First-principles data

Within DFT-r2SCAN, Y2CF2 (P-3m1, #164) is found to have a minimum Y–F interatomic distance of 2.38 Å and a minimum Y–C interatomic distance of 2.51 Å.
Within DFT-r2SCAN, Sc5Mg2Pt2Ag (P4/mbm) is found to have a minimum Sc–Pt interatomic distance of 2.64 Å, a minimum Sc–Ag interatomic distance of 2.94 Å and a minimum Mg–Pt interatomic distance of 3.07 Å.
Within DFT-r2SCAN, La3FeO7 (Cmcm, #63) is found to have a minimum Fe–O interatomic distance of 1.85 Å and a minimum La–O interatomic distance of 2.30 Å.
Within DFT-r2SCAN, LaRhCuAl2 (P4/nmm, #129) is found to have a minimum Rh–Al interatomic distance of 2.46 Å, a minimum Cu–Al interatomic distance of 2.52 Å and a minimum La–Rh interatomic distance of 3.27 Å.
Li2MgZnCl6 (R3, #146) was studied in DFT-r2SCAN, where its minimum Zn–Cl interatomic distance equals 2.42 Å, its minimum Li–Cl interatomic distance equals 2.47 Å and its minimum Mg–Cl interatomic distance equals 2.47 Å.
Within DFT-r2SCAN, Mg2PtSn (Cmc2_1, #36) is found to have a minimum Mg–Pt interatomic distance of 2.71 Å and a minimum Pt–Sn interatomic distance of 2.71 Å.
Within DFT-r2SCAN, PaCoAu (Cmcm, #63) is found to have a minimum Co–Co interatomic distance of 2.60 Å, a minimum Co–Au interatomic distance of 2.63 Å and a minimum Pa–Co interatomic distance of 2.64 Å.
MnRhZn2 (Fm-3m, #225) was studied in DFT-r2SCAN, where its minimum Mn–Zn interatomic distance equals 2.61 Å and its minimum Rh–Zn interatomic distance equals 2.61 Å.
Hf2Pd4Au3 (C2/m, #12) was studied in DFT-r2SCAN, where its minimum Pd–Au interatomic distance equals 2.81 Å, its minimum Hf–Pd interatomic distance equals 2.82 Å and its minimum Au–Au interatomic distance equals 2.84 Å.
C38H22Br2N2O6Zn (P-1, #2) was studied in r2SCAN+rVV10, where its minimum H–C interatomic distance equals 1.08 Å, its minimum C–O interatomic distance equals 1.23 Å, its minimum N–C interatomic distance equals 1.34 Å, its minimum C–C interatomic distance equals 1.37 Å, its minimum C–Br interatomic distance equals 1.90 Å and its minimum Zn–O interatomic distance equals 2.04 Å.
Y2HgS4 (Fd-3m, #227) was studied in r2SCAN+rVV10, where its minimum Hg–S interatomic distance equals 2.57 Å and its minimum Y–S interatomic distance equals 2.73 Å.
Within DFT-r2SCAN, LiCaAs (Pnma, #62) is found to have a minimum Li–As interatomic distance of 2.61 Å and a minimum Ca–As interatomic distance of 2.99 Å.